Calculated properties

B₃AlN₃As [Pmm2] was studied in r2SCAN, where its unit cell volume (Z = 1) equals 81.16 Å³ and its volume per atom equals 10.15 Å³.
Within PET-OMat-S (machine-learned potential), CaBa₃ [Fm3̄m] is found to have a unit cell volume of 921.0 Å³ and a number of atoms in the cell of 16.